DFT results

Compound	Symmetry	Method	Volume of the conventional unit cell (Z = 2) [Å³]
Rb2KZrOF5	I4mm	r2SCAN meta-GGA	383.2